Computed values

Crystal; Space group; Functional; Result
Ta4RhAl; I422, no. 97; DFT (r2SCAN); "unit cell volume 204.1 Å³; number of formula units Z 2"
Ca2TiSnO6; I4/m, no. 87; DFT (PBEsol); "conventional cell volume 236.4 Å³; number of atoms in the cell 20; volume per atom 11.82 Å³"
mercury dihydride; Cmc21, no. 36; r²SCAN+D4; "conventional cell volume 195.0 Å³; number of formula units Z 4"
AlBN2; P-6m2, no. 187; PBE+D3(BJ); "unit cell volume 195.6 Å³; number of formula units Z 4"
Tl4HSCl3; R3m, no. 160; r²SCAN+rVV10; unit cell volume (hexagonal axes, 27 atoms) 705.8 Å³
Ti4SbN2S; P-6m2, no. 187; DFT (r2SCAN); volume of the unit cell (Z = 1) 106.5 Å³
YFe2Ge2; I4/mmm, no. 139; DFT (PBEsol); "unit cell volume 155.7 Å³; number of formula units Z 2"
La6Pd2PtN; P21/c, no. 14; DFT (r2SCAN); "volume of the conventional unit cell 552.0 Å³; number of formula units Z 2; volume per atom 27.60 Å³"
Cs2Na4WO6; P-3m1; DFT (r2SCAN); conventional cell volume (13 atoms) 209.2 Å³
digallium pentatelluride; I4/m, no. 87; r²SCAN+rVV10; "volume of the conventional unit cell 440.3 Å³; number of formula units Z 2"
pyrargyrite Ag3SbS3; R3c; r²SCAN+rVV10; "volume of the conventional unit cell (hexagonal axes) 921.9 Å³; number of atoms in the cell 42; volume per atom 21.95 Å³"
Na4LiSbO5; Cm, no. 8; DFT (r2SCAN); "unit cell volume 276.2 Å³; number of atoms in the cell 22"